DFT results

compound; theory; remark; result; measured
film of Pmc2_1 AlGaN2(100) [wurtzite (11-20)] on Pbcn CaNb2O6(010); r2SCAN+rVV10 with HSE06 band edges; -; "hole barrier from AlGaN2 into CaNb2O6 1.52 eV; electron barrier from CaNb2O6 into AlGaN2 0.621 eV"; -
P-62m CaP(10-10) on I4/mmm Sr3Ti2O7(001); r2SCAN+rVV10 with HSE06 band edges; -; "hole barrier from CaP into Sr3Ti2O7 2.92 eV; electron barrier from Sr3Ti2O7 into CaP 0.497 eV"; -
P21 HfZrO4(001) [ferroelectric hafnia (100)] on Pnma Ca2Ge(001); r2SCAN+rVV10 with HSE06 band edges; -; "hole barrier from HfZrO4 into Ca2Ge -4.88 eV; electron barrier from Ca2Ge into HfZrO4 0.15 eV"; -
film of Fm-3m CdO(100) on Pmc2_1 InGaN2(010) [wurtzite (10-10)]; r2SCAN+rVV10 with HSE06 band edges; -; "hole barrier from CdO into InGaN2 -0.99 eV; electron barrier from InGaN2 into CdO -1.70 eV"; -
film of P4_2/mnm MgF2(101) on P6_3/mmc WS2(0001); r2SCAN+rVV10 with HSE06 band edges; -; "hole barrier from MgF2 into WS2 -4.88 eV; electron barrier from WS2 into MgF2 3.25 eV"; -
film of I-42m Zr3GeO8(101) on Pnna BiTaO4(010); r2SCAN+rVV10 with HSE06 band edges; -; "hole barrier from Zr3GeO8 into BiTaO4 -0.556 eV; electron barrier from BiTaO4 into Zr3GeO8 0.946 eV"; -
film of F-43m CdS(110) on P4/nmm ThOS(001); r2SCAN+rVV10 with HSE06 band edges; -; "hole barrier from CdS into ThOS 0.08 eV; electron barrier from ThOS into CdS 0.35 eV"; -
film of Cmc2_1 Si2N2O(110) on R-3c Ga2O3(01-12); r2SCAN+rVV10 with HSE06 band edges; -; "hole barrier from Si2N2O into Ga2O3 1.02 eV; electron barrier from Ga2O3 into Si2N2O 3.04 eV"; -
film of P2_1/m HfSe3(001) on P4_2/nmc ZrO2(100); r2SCAN+rVV10 with HSE06 band edges; -; "hole barrier from HfSe3 into ZrO2 0.866 eV; electron barrier from ZrO2 into HfSe3 -4.00 eV"; -
P63mc CdS(10-10) on I-42d CuInSe2(101); r2SCAN+rVV10 with dielectric-dependent hybrid r2SCAN band edges; this method missed its lab check; "hole barrier from CdS into CuInSe2 -1.66 eV; electron barrier from CuInSe2 into CdS 0.27 eV"; the interface of CdS with CuInSe2: valence band offset = 0.8 eV (CuInSe2's edge is the higher, film, Cu-poor polycrystalline CuInSe2, chemical-bath CdS, S/Se intermixed interface, photoelectron spectroscopy), conduction band offset = 0.31 eV (in size, (001) face, CdS on decapped CuInSe2(001), photoemission)
film of I-42d AgGaS2(101) on I-42d AgAlS2(101); r2SCAN+rVV10 with HSE06 band edges; -; "hole barrier from AgGaS2 into AgAlS2 0.341 eV; electron barrier from AgAlS2 into AgGaS2 -0.580 eV"; -
film of F-43m ScNiBi(110) on P-4m2 InGaSb2(100) [zincblende (110)]; r2SCAN+rVV10 with HSE06 band edges; -; "hole barrier from ScNiBi into InGaSb2 0.50 eV; electron barrier from InGaSb2 into ScNiBi 0.60 eV"; -
film of P-4m2 InGaAs2(100) [zincblende (110)] on F-43m GaSb(110); r2SCAN+rVV10 with dielectric-dependent hybrid r2SCAN band edges; not checked against measurements; "hole barrier from InGaAs2 into GaSb -0.56 eV; electron barrier from GaSb into InGaAs2 -0.54 eV"; -
film of Immm Na2PtO2(011) on R-3m RbErO2(0001); r2SCAN+rVV10 with HSE06 band edges; 4f levels left out; "hole barrier from Na2PtO2 into RbErO2 -0.782 eV; electron barrier from RbErO2 into Na2PtO2 -2.68 eV"; -
film of I-42d AgGaTe2(110) on I-42d CuInTe2(110); r2SCAN+rVV10; not checked against measurements; "hole barrier from AgGaTe2 into CuInTe2 -0.27 eV; electron barrier from CuInTe2 into AgGaTe2 0.06 eV"; -
film of R-3m RbYS2(10-14) on R-3c AlF3(11-20); r2SCAN+rVV10 with HSE06 band edges; -; "hole barrier from RbYS2 into AlF3 7.07 eV; electron barrier from AlF3 into RbYS2 -0.46 eV"; -